Pd2Ag2AuIn2 (C2/m, #12); DFT-r2SCAN; worst-axis resistivity scaling figure of merit ρ0 × λ 13.5 ×10⁻¹⁶ Ω m²